DFT results

Li2TlPO4 (I-42m), -1% [100] uniaxial strain / r²SCAN / lowest zone-center optical phonon frequency (negative if imaginary) 49.48 1/cm
Pb2TmSbO6 (C2/m) / r²SCAN / Pb-site Vzz -5.87 ×10²¹ V/m² / asymmetry parameter of the electric field gradient at Pb 0.52
Sc4Rh2ZnGa (R-3m) / r²SCAN / ε′(633 nm) -0.48 / imaginary part of the relative permittivity at 633 nm 6.5
Ba2InO3F (P4/nmm) / r²SCAN / lattice vibrational free energy at 50 K 41 meV/atom / lattice vibrational free energy at 100 K 37 meV/atom / lattice vibrational free energy at 200 K 20 meV/atom / lattice vibrational free energy at 298 K -8 meV/atom / lattice vibrational free energy at 600 K -133 meV/atom / lattice vibrational free energy at 1000 K -356 meV/atom
Ba2TlTaO6 (Fm-3m), +1.6% [001] uniaxial strain / LDA / calculated direct band gap 2.629 eV
Na3LiHf2Se6 (C2/m) / r²SCAN / average Bader charge of Na 0.86 e / average Bader charge of Li 0.91 e / average Bader charge of Hf 2.15 e / average Bader charge of Se -1.30 e
Cs2PdH2 (I4/mmm) / r2SCAN+rVV10 / formation energy -0.32 eV/atom
HfMn3CuZn (R3m) / PET-OMat-S (machine-learned potential) / average volume per atom 13.2 Å³ per atom
SrNiIrCu (R3m) / r²SCAN / formation energy -0.15 eV/atom
Ca2Cu4InSn3 (P-4m2) / r²SCAN / unscreened Drude ħω_p 5.71 eV / lowest principal unscreened plasma frequency 5.48 eV / ħω of the lowest plasmon 12.54 eV / LSPR quality factor −ε′/ε″ (λ = 633 nm) 0.40 / absorptance averaged over the solar spectrum in the opaque limit 36 % / visible light transmittance of a 10 nm film 38 %
CsNbB2O6 (Pmn2_1) / r²SCAN / formation energy -2.71 eV/atom
CdSiN2 (Pna2_1) / derived from a search for surface states (r2SCAN) / surface band gap as a percentage of the bulk gap at the semi-local level 76 %